Q: What does r²SCAN give for Ga2PAs (P3m1, no. 156) (+1% biaxial strain parallel to (0001))?
A: The relative change in the (0001) interplanar spacing is -0.327 %.